* RuP$_4$(001) (C2/c, no. 15): DFT (r2SCAN) (remark: may be polar) surface energy 1.20 J/m2